Calculated properties

We ran r2SCAN0 on Ba26ScO26N (#107) and found that its total spin moment is 0.00 μB per formula unit.
We ran r2SCAN on MgZr12C8O8 (R-3m) and found that its total spin moment is 0.00 μB per formula unit.
We ran LDA on Sr2FeMoO6 (I4/m) and found that its total spin moment is 4.0 μB per formula unit.
When Ce2CuScS5 (cerium copper scandium sulfide) (#36) is calculated with r2SCAN, the total spin moment is 1.00 μB per formula unit.
When PtCo2Pd intermetallic (#99) is calculated with AM05 (remark: another spin order may be lower), the total spin moment is 4.10 μB per formula unit.
When RuCoPbO6 (ruthenium cobalt lead oxide) (#149) is calculated with PBEsol, the total spin moment is 1.01 μB per formula unit.
When ScHfZn4 intermetallic (#216) is calculated with r2SCAN, the total spin moment is 1.78 μB per formula unit.
When Zr5PbBi2 intermetallic (#40) is calculated with r2SCAN, the total spin moment is 0.00 μB per formula unit.
When CaMo2O4 (calcium molybdenum oxide) (#119) is calculated with r2SCANh, the total spin moment is 0.00 μB per formula unit.
We ran rVV10 on TiVS4 (titanium vanadium sulfide) (#10) (remark: another spin order may be lower) and found that its total spin moment is 0.99 μB per formula unit.
When W3MoAl4B4 (tungsten molybdenum aluminum boride) (#44) is calculated with r2SCAN, the total spin moment is 0.00 μB per formula unit.
We ran r2SCAN on Zr3Al3C (zirconium aluminum carbide) (#227) and found that its total spin moment is 0.00 μB per formula unit.
When Cs4Br9Cl3 (#160) is calculated with r2SCAN+rVV10, the total spin moment is 0.00 μB per formula unit.
When Ti3GeO8 (Cmmm) is calculated with r2SCAN, the total spin moment is 0.00 μB per formula unit.
When BaInGe5 (barium indium germanide) (#36) is calculated with r2SCAN+rVV10, the total spin moment is 0.00 μB per formula unit.
We ran PBE on NiRh3As2 (P-4m2) and found that its total spin moment is 0.00 μB per formula unit.
We ran r2SCAN+rVV10 on alpha-P4S4 (#15) and found that its total spin moment is 0.00 μB per formula unit.
When Fe4SnSi3 (iron tin silicide) (#146) is calculated with PBE (remark: another spin order may be lower), the total spin moment is 4.09 μB per formula unit.
We ran r2SCAN+U on Ag2CuMnO4 (silver copper manganese oxide) (#10) and found that its total spin moment is 0.00 μB per formula unit.
We ran r2SCAN on CoAuCl3 (cobalt gold chloride) (#167) and found that its total spin moment is 0.00 μB per formula unit.
We ran r2SCAN+rVV10 on NaHoTe2 (R-3m) (remark: 4f moments left out) and found that its total spin moment is 0.00 μB per formula unit.
We ran r2SCAN+rVV10 on KAsF4 (#5) and found that its total spin moment is 0.00 μB per formula unit.
When CsCrCl3 (cesium chromium chloride) (#12) is calculated with PBE (remark: not the ground state), the total spin moment is 4.0 μB per formula unit.
We ran HSE06 on CdGeP2 chalcopyrite and found that its total spin moment is 0.00 μB per formula unit.
We ran r2SCAN+rVV10 on CaMnC (calcium manganese carbide) (#129) and found that its total spin moment is 0.00 μB per formula unit.
When Ba2Cu3O5 (barium copper oxide) (#65) is calculated with r2SCAN, the total spin moment is 0.00 μB per formula unit.
When β-SnF2 is calculated with optB86b-vdW, the total spin moment is 0.00 μB per formula unit.
When Hg2I3Br (Pmm2) is calculated with r2SCAN+D3, the total spin moment is 0.00 μB per formula unit.
When Mg3Ti3In2 intermetallic (#6) is calculated with r2SCAN, the total spin moment is 0.00 μB per formula unit.
We ran HSE06 on rutile SnO2 (P42/mnm) and found that its total spin moment is 0.00 μB per formula unit.
We ran PBEsol on YNi3Rh2 intermetallic (#191) (remark: another spin order may be lower) and found that its total spin moment is 0.77 μB per formula unit.
When Tc3P (technetium phosphide) (#121) is calculated with r2SCAN, the total spin moment is 0.00 μB per formula unit.